We ran r2SCAN+rVV10 on Rb₃AuTe [P2₁/m] and found that its average volume per atom is 41 Å³/atom.
We ran DFT-PBEsol on Heusler Co₂FeGa and found that its electronic mean free path λ at T = 300 K weighted by contribution to the current is 22 nm and its transport spin polarization P (majority minus minority) is 89 %.
We ran DFT-PBEsol on In2Ga3As4Sb [I-4m2] and found that its E_f is -0.2 eV per atom.
We ran DFT-HSE06 on LaScAs [P4/nmm] and found that its single-crystal elastic constant C33 is 140.9 GPa, its single-crystal elastic constant C44 is 42.23 GPa, its Hill-averaged Poisson ratio is 0.239, its vL (polycrystal) is 4.806 km s⁻¹, its shear sound speed (polycrystalline) is 2.814 km s⁻¹ and its Debye characteristic temperature from elastic data is 317.8 K.
We ran r2SCAN and HSE06 on AgGeF₆ [P-1] and found that its vibrational frequency with the highest IR intensity is 535 cm-1, its integrated IR intensity (strongest peak) is 605 km/mol, its total integrated IR intensity is 2277 km/mol and its ωLO,max is 716 cm-1.
When ScBiTe₃ [P-1] is calculated with SevenNet-l3i5 (machine-learned potential) (remark: without LO-TO splitting), the ω_max(Γ) is 214 cm-1.
We ran r2SCAN + SOC on conduction electrons in silver arsenate [C2/c] (remark: The undoped crystal's own electrons and holes change the coefficient by 10 μV/K or more up to 10¹⁹ per cm³ at 600 K and up to 10¹⁹ at 900 K, and the second set's often at heavier doping and lower temperature too. Those values hang on the gap, and on giving electrons and holes the same relaxation time. r2SCAN usually makes a gap too narrow. HSE06 gives these bands a gap of 1.28 eV) and found that its (PF/τ)_max (300 K) is 3.5 ×10¹⁰ W/(m K² s), its (PF/τ)_max (600 K) is 9.4 ×10¹⁰ W/(m K² s) and its (PF/τ)_max (900 K) is 17 ×10¹⁰ W/(m K² s).
We ran DFT-r2SCAN on La₂NiPt [P2₁/m] and found that its incompressibility is 73 GPa.
We ran r2SCAN+rVV10 on LiBr(100) [Fm-3m] with a HgCdTe₂(100) [P-4m2] [zincblende (110)] overlayer and found that its work of separation per unit area is 0.18 J/m2, its shortest interatomic distance across the interface is 3.23 Å and its dipole potential step across the interface is -0.20 eV.
We ran DFT-r2SCAN on YMgRh₂ [P4/mmm] and found that its 4d-projected local density of states at the Fermi level per eV per yttrium atom is 0.25 and its 4d-projected local density of states at the Fermi level per eV per rhodium atom is 0.36.
We ran r2SCAN+rVV10 on C₆H₆AgClO₄ [Cmcm] and found that its average phonon frequency of the Ag atoms is 63 cm-1, its average phonon frequency of the H atoms is 1673 cm-1, its average phonon frequency of the C atoms is 824 cm-1, its average phonon frequency of the O atoms is 465 cm-1 and its average phonon frequency of the Cl atoms is 635 cm-1.
When Fm-3m CaF2(111) on I41/a CaMoO4(112) is calculated with r2SCAN+rVV10 with HSE06 band edges, the ΔEv (film relative to the substrate) is -0.874 eV and the ΔEc (film relative to the substrate) is 3.80 eV.